[PET-OMAD-S (machine-learned potential)] Ba2P [Fm-3m]: lowest zone-center optical phonon frequency (negative if imaginary) = 92.27 cm⁻¹, orientation-averaged linear thermal expansion coefficient α_L(300 K) = 22.64 ×10⁻⁶ K⁻¹, average Grüneisen parameter at 300 K = 2.150, isobaric heat capacity C_p at T = 300 K = 76.02 J/(mol K), entropy (298.15 K) = 139.74 J/(mol K)
[r²SCAN+rVV10] Si0.35Al0.31B0.2P0.14O1.81 glass (remark: a learned potential made the glass): S_vib(300 K) = 1.70 k_B per atom, zero-point energy = 106 meV atom⁻¹
[DFT (r2SCAN)] Cu5Sn4 alloyed with Pt at 6 of 15 Cu positions: relative formation volume ΔV_f/V_elements = -7.20 %, heat of formation (ΔH_form) = -0.328 eV/atom, energy with respect to the most stable combination of other phases = 0.021 eV/atom
[DFT (r2SCAN)] Al3Ru4Ge [No. 47]: E_above_hull = 1 meV atom⁻¹, E_coh per atom = 5.61 eV atom⁻¹, density of states at the Fermi level = 0.67 per eV per atom, band-structure Sommerfeld coefficient γ_band = 12.64 mJ/(mol K²), calculated density = 8.72 g/cm³
[PBEsol+DMFT] TiWN [I41md]: linear specific heat coefficient γ = 4.707 mJ/(mol K²)
[PBEsol+DMFT] CuCo4W [No. 216]: linear specific heat coefficient γ = 20.262 mJ/(mol K²)
[DFT (r2SCAN)] InAgEu [No. 44]: E_above_hull = 0.0 meV atom⁻¹, E_coh per atom = 2.96 eV atom⁻¹, density of states at the Fermi level = 0.72 per eV per atom, band-structure Sommerfeld coefficient γ_band = 5.10 mJ/(mol K²), calculated density = 7.93 g/cm³
[DFT (r2SCAN)] Ga3Sc10As3 [No. 189]: E_above_hull = 0.0 meV atom⁻¹, E_coh per atom = 4.53 eV atom⁻¹, density of states at the Fermi level = 0.45 per eV per atom, band-structure Sommerfeld coefficient γ_band = 17.0 mJ/(mol K²), calculated density = 4.56 g/cm³
[DFT (r2SCAN)] VZrMg14 [No. 38]: E_above_hull = 59 meV atom⁻¹, E_coh per atom = 2.09 eV atom⁻¹, density of states at the Fermi level = 0.42 per eV per atom, band-structure Sommerfeld coefficient γ_band = 16.0 mJ/(mol K²), calculated density = 2.27 g/cm³
[DFT (r2SCAN)] ZrNi12B6 [R-3m]: E_above_hull = 50 meV atom⁻¹, E_coh per atom = 5.52 eV atom⁻¹, density of states at the Fermi level = 0.53 per eV per atom, band-structure Sommerfeld coefficient γ_band = 23.8 mJ/(mol K²), calculated density = 7.82 g/cm³
[DFT (r2SCAN)] Al2Mg3La [No. 71]: E_above_hull = 88 meV atom⁻¹, E_coh per atom = 2.89 eV atom⁻¹, density of states at the Fermi level = 0.24 per eV per atom, band-structure Sommerfeld coefficient γ_band = 3.36 mJ/(mol K²), calculated density = 3.02 g/cm³
[DFT (r2SCAN)] AgAl [Pmma]: orientation-averaged linear thermal expansion coefficient α_L(300 K) = 20.17 ×10⁻⁶ K⁻¹, average Grüneisen parameter at 300 K = 2.541, isobaric heat capacity C_p at T = 300 K = 49.62 J/(mol K), entropy (298.15 K) = 72.34 J/(mol K)
[PBEsol+DMFT] CoCu7 [P-6m2]: linear specific heat coefficient γ = 35.600 mJ/(mol K²)
[r²SCAN+U] GaNi2GeO6 [No. 146]: E_above_hull = 77 meV atom⁻¹, density of states at the Fermi level = 0.017 per eV per atom, band-structure Sommerfeld coefficient γ_band = 0.4 mJ/(mol K²), calculated density = 6.23 g/cm³
[DFT (r2SCAN)] BeCe2SiC [No. 11]: E_above_hull = 0.0 meV atom⁻¹, E_coh per atom = 5.31 eV atom⁻¹, density of states at the Fermi level = 1.08 per eV per atom, band-structure Sommerfeld coefficient γ_band = 12.70 mJ/(mol K²), calculated density = 5.63 g/cm³
[DFT (r2SCAN)] Zr4InN3 [No. 194]: E_above_hull = 0.0 meV atom⁻¹, E_coh per atom = 6.53 eV atom⁻¹, density of states at the Fermi level = 0.25 per eV per atom, band-structure Sommerfeld coefficient γ_band = 4.80 mJ/(mol K²), calculated density = 7.36 g/cm³
[PBEsol+DMFT] NbCo4Al3 [P4/mmm]: linear specific heat coefficient γ = 9.128 mJ/(mol K²)
[DFT (r2SCAN)] HfTiZn6 [P4/mmm]: E_above_hull = 27 meV atom⁻¹, E_coh per atom = 2.70 eV atom⁻¹, density of states at the Fermi level = 0.58 per eV per atom, band-structure Sommerfeld coefficient γ_band = 10.88 mJ/(mol K²), calculated density = 8.39 g/cm³, formation energy E_f calculated with spin–orbit coupling (SOC) = -0.216 eV atom⁻¹
[DFT (r2SCAN)] SnGa4S7 [No. 7]: isochoric heat capacity C_V at T = 50 K = 77 J/(mol K), isochoric heat capacity C_V at T = 100 K = 154 J/(mol K), isochoric heat capacity C_V at T = 200 K = 238 J/(mol K), isochoric heat capacity C_V at T = 298 K = 268 J/(mol K), isochoric heat capacity C_V at T = 600 K = 290 J/(mol K), isochoric heat capacity C_V at T = 1000 K = 296 J/(mol K)
[PBEsol+DMFT] In2Ni6N [No. 225]: linear specific heat coefficient γ = 11.790 mJ/(mol K²)
[DFT (r2SCAN)] Cu4Au2Al [I4/mmm]: E_above_hull = 65 meV atom⁻¹, E_coh per atom = 3.81 eV atom⁻¹, density of states at the Fermi level = 0.28 per eV per atom, band-structure Sommerfeld coefficient γ_band = 4.69 mJ/(mol K²), calculated density = 10.89 g/cm³, formation energy E_f calculated with spin–orbit coupling (SOC) = -0.107 eV atom⁻¹
[DFT (r2SCAN)] Sn3In2Sr3 [No. 63]: E_above_hull = 56 meV atom⁻¹, E_coh per atom = 3.11 eV atom⁻¹, density of states at the Fermi level = 0.27 per eV per atom, band-structure Sommerfeld coefficient γ_band = 5.04 mJ/(mol K²), calculated density = 5.54 g/cm³, formation energy E_f calculated with spin–orbit coupling (SOC) = -0.620 eV atom⁻¹
[PBEsol+DMFT] GaNb4C2P [No. 187]: linear specific heat coefficient γ = 7.752 mJ/(mol K²)
[r²SCAN+U] PtNiZnO4 [No. 74]: isochoric heat capacity C_V at T = 50 K = 17.5 J/(mol K), isochoric heat capacity C_V at T = 100 K = 49.7 J/(mol K), isochoric heat capacity C_V at T = 200 K = 101.5 J/(mol K), isochoric heat capacity C_V at T = 298 K = 130.9 J/(mol K), isochoric heat capacity C_V at T = 600 K = 161.7 J/(mol K), isochoric heat capacity C_V at T = 1000 K = 169.4 J/(mol K)